tetragonal Mn8Ru in I4/mmm | DFT (r2SCAN) | lightness in the CIE L*a*b* color space: 80 | redness (a*): -1 | b* (CIELAB color): 0.00 | C* value in CIELAB color space: 1
rhombohedral Sc8CSe4S3 in R-3m | DFT (r2SCAN) | lightness in the CIE L*a*b* color space: 57 | redness (a*): 12 | b* (CIELAB color): 3 | C* value in CIELAB color space: 12
tetragonal HoFe2Ge2 in I4/mmm | DFT (r2SCAN) | lightness in the CIE L*a*b* color space: 74 | redness (a*): 3 | b* (CIELAB color): 6 | C* value in CIELAB color space: 7
tetragonal YPdAg2 in I4/mmm | DFT (r2SCAN) | lightness in the CIE L*a*b* color space: 76 | redness (a*): 0.00 | b* (CIELAB color): 5 | C* value in CIELAB color space: 5
Sr2Rh2Cd in Immm | DFT (r2SCAN) | lightness in the CIE L*a*b* color space: 74 | redness (a*): 1 | b* (CIELAB color): 0.00 | C* value in CIELAB color space: 1
tetragonal TmCoGa5 in P4/mmm | DFT (r2SCAN) | lightness in the CIE L*a*b* color space: 78 | redness (a*): 1 | b* (CIELAB color): -8 | C* value in CIELAB color space: 8
tetragonal Ru3RhAl4 in I4/mmm | DFT (r2SCAN) | lightness in the CIE L*a*b* color space: 64 | redness (a*): 3 | b* (CIELAB color): -8 | C* value in CIELAB color space: 8
orthorhombic Ca2Zn2Sn3 in Cmcm | DFT (r2SCAN) | lightness in the CIE L*a*b* color space: 81 | redness (a*): 0.00 | b* (CIELAB color): 1 | C* value in CIELAB color space: 1